{"formula": "La1 N4 Th3", "sg": "Cmmm", "xc": "r²SCAN", "T_lum (film thickness 10 nm) [%]": 84, "energy width ΔE of the hyperbolic window [eV]": 0.00, "average imaginary part of the interband relative permittivity (800–2500 nm)": 7.7}
{"formula": "Au1 Ca1 Si1", "sg": "P-6m2", "xc": "r²SCAN", "T_lum (film thickness 10 nm) [%]": 41, "energy width ΔE of the hyperbolic window [eV]": 0.28, "average imaginary part of the interband relative permittivity (800–2500 nm)": 12}
{"formula": "ordered CuTe₀.₅Se₀.₂₅S₀.₂₅", "sg": "I-42m", "xc": "r²SCAN", "T_lum (film thickness 10 nm) [%]": 85, "energy width ΔE of the hyperbolic window [eV]": 0.00, "average imaginary part of the interband relative permittivity (800–2500 nm)": 24}
{"formula": "Cu1 Pt2 Y1", "sg": "P4/mmm", "xc": "r²SCAN", "T_lum (film thickness 10 nm) [%]": 16, "energy width ΔE of the hyperbolic window [eV]": 0.00, "average imaginary part of the interband relative permittivity (800–2500 nm)": 23}
{"formula": "Ca3 La1 Se4", "sg": "Cmmm", "xc": "r2SCAN+rVV10", "T_lum (film thickness 10 nm) [%]": 92, "energy width ΔE of the hyperbolic window [eV]": 0.00, "average imaginary part of the interband relative permittivity (800–2500 nm)": 0.66}
{"formula": "In3SnO6", "sg": "R-3", "xc": "r²SCAN", "T_lum (film thickness 10 nm) [%]": 98, "energy width ΔE of the hyperbolic window [eV]": 0.00, "average imaginary part of the interband relative permittivity (800–2500 nm)": 0.08}
{"formula": "Au1 Ca6 Sb2", "sg": "P-62m", "xc": "r2SCAN+rVV10", "T_lum (film thickness 10 nm) [%]": 54, "energy width ΔE of the hyperbolic window [eV]": 0.23, "average imaginary part of the interband relative permittivity (800–2500 nm)": 19}
{"formula": "K2 O12 Ta1 Te3", "sg": "R-3m", "xc": "r²SCAN", "T_lum (film thickness 10 nm) [%]": 94, "energy width ΔE of the hyperbolic window [eV]": 0.00, "average imaginary part of the interband relative permittivity (800–2500 nm)": 1.5}
{"formula": "Cs1 F7 Pb2", "sg": "Cmmm", "xc": "r²SCAN", "T_lum (film thickness 10 nm) [%]": 99, "energy width ΔE of the hyperbolic window [eV]": 0.55, "average imaginary part of the interband relative permittivity (800–2500 nm)": 2.0}
{"formula": "As2 Sb1 Sr2", "sg": "P4/mbm", "xc": "r2SCAN+rVV10", "T_lum (film thickness 10 nm) [%]": 33, "energy width ΔE of the hyperbolic window [eV]": 0.00, "average imaginary part of the interband relative permittivity (800–2500 nm)": 29}
{"formula": "SrPt2O4", "sg": "I41/a", "xc": "r²SCAN", "T_lum (film thickness 10 nm) [%]": 92, "energy width ΔE of the hyperbolic window [eV]": 0.07, "average imaginary part of the interband relative permittivity (800–2500 nm)": 16}
{"formula": "SrAgZn", "sg": "P-6m2", "xc": "r²SCAN", "T_lum (film thickness 10 nm) [%]": 41, "energy width ΔE of the hyperbolic window [eV]": 0.00, "average imaginary part of the interband relative permittivity (800–2500 nm)": 20}
{"formula": "Bi3 Sn1", "sg": "Pmm2", "xc": "r2SCAN+rVV10", "T_lum (film thickness 10 nm) [%]": 15, "energy width ΔE of the hyperbolic window [eV]": 0.00, "average imaginary part of the interband relative permittivity (800–2500 nm)": 70}
{"formula": "CaGeSi", "sg": "R-3m", "xc": "r²SCAN", "T_lum (film thickness 10 nm) [%]": 27, "energy width ΔE of the hyperbolic window [eV]": 0.03, "average imaginary part of the interband relative permittivity (800–2500 nm)": 2.6}